Computed values

BiTaO4 (Cmc2_1) by DFT (r2SCAN) -> cell volume (Z = 4) 333.6 Å³
RbNa2BO3 (Pmmn) by MACE-MPA-0 (machine-learned potential) -> cell volume 199.9 Å³, number of formula units Z 2
Ga2Al2NP3 (Fmm2) by DFT-PBE -> cell volume (32 atoms) 573.6 Å³
Ni6Ga2Al (C2/m) by DFT (r2SCAN) -> cell volume 205.8 Å³, number of atoms in the cell 18
cubic Na2WO4 by DFT (r2SCAN) -> cell volume 751.0 Å³, number of atoms in the cell 56
Ta3V3B8 (Cm) by DFT (r2SCAN) -> cell volume 264.8 Å³, number of atoms in the cell 28
Pb2SnHf3O9 (P4/mmm) by DFT-PBEsol -> cell volume (15 atoms) 207.2 Å³
Sc3Ni (Immm) by DFT (r2SCAN) -> cell volume (8 atoms) 160.2 Å³, volume per atom 20.03 Å³
CrVO4 (C2) by r2SCAN+U -> cell volume (Z = 4) 266.9 Å³
Pb2HfSnO6 (P4/mmm) by MACE-MPA-0 (machine-learned potential) -> cell volume (10 atoms) 141.5 Å³
ordered Mg0.5Cd0.5N6 (I-4) by DFT (r2SCAN) -> cell volume 1354 Å³, number of atoms in the cell 28
Ba2B2O5 (P2_1/c) by DFT (r2SCAN) -> cell volume 579.6 Å³, number of atoms in the cell 36, volume per atom 16.10 Å³
Nb3V5Ir4B8 (Pm) by DFT (r2SCAN) -> cell volume 216.6 Å³, number of formula units Z 1
Ca5In (P-1) by PET-OMat-S (machine-learned potential) -> cell volume (Z = 1) 226.2 Å³, volume per atom 37.69 Å³
chalcopyrite LiInTe2 (I-42d) by hybrid DFT (HSE06) -> cell volume 530.2 Å³, number of formula units Z 4
LaGa6 (Pm-3m) by r2SCAN+rVV10 -> cell volume (Z = 1) 194.4 Å³